At the DFT (LDA) level, Li6VBr8 (Fm-3m) (remark: another spin order may be lower) shows a net magnetic moment per f.u. of 3.0 Bohr magnetons.
At the DFT-r2SCAN level, KBi₂CuS₄ (P2/m) shows a net magnetic moment per f.u. of 0.00 Bohr magnetons.
At the DFT-PBEsol level, cubic Laves phase LaRu₂ shows a total spin moment per formula unit of 0.00 μB.
According to SCAN+rVV10, LiCo₂GaS₄ (I4̄2m) has a total magnetic moment per formula unit of 0.00 μB.
According to DFT-PBE, Mo₉P (Cmcm) has a total spin moment per formula unit of 0.00 μB.
At the DFT-r2SCAN level, GdZnAlGe₂ (P3m1) shows a total spin moment per formula unit of 0.00 μB.
At the DFT-r2SCAN level, dimanganese boride (Cmcm) shows a total spin moment of 0.00 μB per formula unit.
According to DFT-PBEsol, nickel niobate (Pbcn) (remark: in its own antiferromagnetic order) has a total magnetic moment per formula unit of 0.00 μB.
According to DFT-r2SCAN, Ag₃Al (R3) has a magnetic moment of 0.00 μB per formula unit.
According to DFT-r2SCAN, K2Na4Ni2O5 (P42/mnm) has a magnetic moment per formula unit of 0.00 μB.
According to r²SCAN+D3, C14 GdRu₂ has a net moment per formula unit of 6.35 μB.
At the DFT-r2SCAN level, LaSc₄Si₄ (P2₁2₁2₁) shows a magnetic moment per formula unit of 1.2 μB.
At the DFT-r2SCAN level, Zr3Pb2C2 (R-3m) shows a total spin moment per formula unit of 0.00 μB.
According to r²SCAN+rVV10, CuNi₄Se₅ (C2/m) has a net magnetic moment of 0.00 μB per formula unit.
According to DFT-r2SCAN, AmMg₃P₃ (P6₃/mmc) has a magnetic moment per formula unit of 0.00 μB.
According to PBE+U, Bi4CrAl7O18 (P2) has a total spin moment of 3.0 μB per formula unit.
At the DFT-HSE06 level, CuGeSiAs₃ (Cc) shows a magnetic moment per formula unit of 0.00 μB.
At the DFT-r2SCAN level, Co₃Si (Fm3̄m) shows a magnetic moment of 4.30 μB per formula unit.
At the PW91 level, L21 MnRh₂Sn (remark: other calculations of this phase find no net moment) shows a magnetic moment of 4.74 μB/formula unit.
At the DFT-r2SCAN level, Cs₃RbAu₄ (Pm3̄m) shows a net magnetic moment per f.u. of 0.00 Bohr magnetons.
According to r²SCAN+U, LiMn₂GaO₆ (R3) has a net moment per formula unit of 6.0 μB.
According to DFT-r2SCAN, SnBO₃ (R3̄) has a net magnetic moment of 0.00 μB per formula unit.
According to rev-vdW-DF2, Mn₂P₂As₃Br₃ (P31m) (remark: another spin order may be lower) has a magnetic moment per formula unit of 8.74 μB.
According to r²SCAN+rVV10, RbAg₂TeBr₈ (P1̄) has a total spin moment of 0.00 μB per formula unit.